First-principles data

According to r2SCAN, ThAl3 (space group P63/mmc, no. 194) has an ω_p of 4.58 eV, a root-mean-square Fermi velocity of 5.58 ×10⁵ m/s, a ρλ of 14.0 ×10⁻¹⁶ Ω m², a lowest Drude plasma frequency of 4.24 eV, a maximum plasma energy ħω_p of 5.19 eV and a resistivity × MFP along the best axis of 11.6 ×10⁻¹⁶ Ω m².
At the r2SCAN+rVV10 level, Ba6P3O (space group Cmc21, no. 36) shows an ω_p of 0.81 eV, a root-mean-square Fermi velocity of 1.83 ×10⁵ m/s, a ρλ of 159 ×10⁻¹⁶ Ω m², a lowest Drude plasma frequency of 0.72 eV, a maximum plasma energy ħω_p of 0.89 eV and a resistivity × MFP along the best axis of 116 ×10⁻¹⁶ Ω m².
At the r2SCAN level, CuAg3In (space group P-1, no. 2) shows an ω_p of 7.10 eV, a root-mean-square Fermi velocity of 11.1 ×10⁵ m/s, a ρλ of 11.4 ×10⁻¹⁶ Ω m², a lowest Drude plasma frequency of 6.74 eV, a maximum plasma energy ħω_p of 7.45 eV and a resistivity × MFP along the best axis of 10.4 ×10⁻¹⁶ Ω m².
At the r2SCAN level, SrMg7Zn5 (space group Imm2, no. 44) shows an ω_p of 4.93 eV, a root-mean-square Fermi velocity of 7.30 ×10⁵ m/s, a ρλ of 15.9 ×10⁻¹⁶ Ω m², a lowest Drude plasma frequency of 4.49 eV, a maximum plasma energy ħω_p of 5.67 eV and a resistivity × MFP along the best axis of 12.9 ×10⁻¹⁶ Ω m².
According to r2SCAN, TiGaGe (space group Cmcm, no. 63) has an ω_p of 4.53 eV, a root-mean-square Fermi velocity of 4.98 ×10⁵ m/s, a ρλ of 13.1 ×10⁻¹⁶ Ω m², a lowest Drude plasma frequency of 3.83 eV, a maximum plasma energy ħω_p of 4.86 eV and a resistivity × MFP along the best axis of 10.5 ×10⁻¹⁶ Ω m².
At the r2SCAN level, TaRu3 (space group Pnma, no. 62) shows an ω_p of 3.90 eV, a root-mean-square Fermi velocity of 3.50 ×10⁵ m/s, a ρλ of 12.6 ×10⁻¹⁶ Ω m², a lowest Drude plasma frequency of 3.12 eV, a maximum plasma energy ħω_p of 4.66 eV and a resistivity × MFP along the best axis of 9.50 ×10⁻¹⁶ Ω m².
According to r2SCAN, RuPtGaAl (space group F-43m, no. 216) has an ω_p of 4.59 eV, a root-mean-square Fermi velocity of 5.83 ×10⁵ m/s and a ρλ of 17.9 ×10⁻¹⁶ Ω m².
According to r2SCAN, YCo9Al2 (space group P4/mbm, no. 127) has an ω_p of 3.53 eV, a root-mean-square Fermi velocity of 2.52 ×10⁵ m/s, a ρλ of 14.7 ×10⁻¹⁶ Ω m², a lowest Drude plasma frequency of 2.96 eV, a maximum plasma energy ħω_p of 3.78 eV and a resistivity × MFP along the best axis of 13.1 ×10⁻¹⁶ Ω m².
At the r2SCAN level, Ni3PtSi4 (space group P21/m) shows an ω_p of 4.56 eV, a root-mean-square Fermi velocity of 6.16 ×10⁵ m/s, a ρλ of 15.3 ×10⁻¹⁶ Ω m², a lowest Drude plasma frequency of 3.65 eV, a maximum plasma energy ħω_p of 5.05 eV and a resistivity × MFP along the best axis of 12.0 ×10⁻¹⁶ Ω m².
According to r2SCAN, W3NiRh4 (space group I4/mmm) has an ω_p of 3.98 eV, a root-mean-square Fermi velocity of 3.65 ×10⁵ m/s, a ρλ of 13.0 ×10⁻¹⁶ Ω m², a lowest Drude plasma frequency of 2.79 eV, a maximum plasma energy ħω_p of 4.46 eV and a resistivity × MFP along the best axis of 10.6 ×10⁻¹⁶ Ω m².
At the r2SCAN level, Y2PSe (space group I41/amd) shows an ω_p of 4.52 eV, a root-mean-square Fermi velocity of 7.56 ×10⁵ m/s, a ρλ of 19.1 ×10⁻¹⁶ Ω m², a lowest Drude plasma frequency of 3.78 eV, a maximum plasma energy ħω_p of 4.84 eV and a resistivity × MFP along the best axis of 17.0 ×10⁻¹⁶ Ω m².
At the r2SCAN level, SrLaMg2Rh (space group P4/mmm, no. 123) shows an ω_p of 3.78 eV, a root-mean-square Fermi velocity of 5.24 ×10⁵ m/s, a ρλ of 18.5 ×10⁻¹⁶ Ω m², a lowest Drude plasma frequency of 3.26 eV, a maximum plasma energy ħω_p of 4.65 eV and a resistivity × MFP along the best axis of 12.4 ×10⁻¹⁶ Ω m².
According to r2SCAN, LaNi2Ga2 (space group I4/mmm, no. 139) has an ω_p of 4.85 eV, a root-mean-square Fermi velocity of 4.25 ×10⁵ m/s, a ρλ of 9.72 ×10⁻¹⁶ Ω m², a lowest Drude plasma frequency of 4.70 eV, a maximum plasma energy ħω_p of 5.14 eV and a resistivity × MFP along the best axis of 9.55 ×10⁻¹⁶ Ω m².
At the r2SCAN+rVV10 level, Ta2RhSe6 (space group C2/m, no. 12) shows an ω_p of 2.11 eV, a root-mean-square Fermi velocity of 3.52 ×10⁵ m/s, a ρλ of 46.1 ×10⁻¹⁶ Ω m², a lowest Drude plasma frequency of 0.69 eV, a maximum plasma energy ħω_p of 3.37 eV and a resistivity × MFP along the best axis of 20.6 ×10⁻¹⁶ Ω m².
At the r2SCAN level, Pr2Co2Al (space group Immm, no. 71) shows an ω_p of 3.29 eV, a root-mean-square Fermi velocity of 3.94 ×10⁵ m/s, a ρλ of 19.7 ×10⁻¹⁶ Ω m², a lowest Drude plasma frequency of 2.62 eV, a maximum plasma energy ħω_p of 3.83 eV and a resistivity × MFP along the best axis of 14.4 ×10⁻¹⁶ Ω m².
According to r2SCAN, SrMg5Si3 (space group Cmcm, no. 63) has an ω_p of 0.62 eV, a root-mean-square Fermi velocity of 2.87 ×10⁵ m/s, a ρλ of 388 ×10⁻¹⁶ Ω m², a lowest Drude plasma frequency of 0.47 eV, a maximum plasma energy ħω_p of 0.78 eV and a resistivity × MFP along the best axis of 257 ×10⁻¹⁶ Ω m².